First-principles data

Formula & Space group & Theory & Logarithmic volume derivative of the magnetic moment & Bulk modulus −V(∂P/∂V) [GPa] \\
\hline
cubic HfFeCoIn & F-43m, cubic & r2SCAN & 1.46 & 130 \\
triclinic SrMn2(P2O7)2 & P-1, triclinic & r2SCAN+U & 0.07 & 67.7 \\
rhombohedral Y3Fe8Ni & R-3m, rhombohedral & r2SCAN & 0.72 & 109 \\
Y2FeC2 & C2/m & r2SCAN & 1.38 & 99.3 \\
orthorhombic Fe3Ir13 & Amm2, orthorhombic & r2SCAN & 0.80 & 320 \\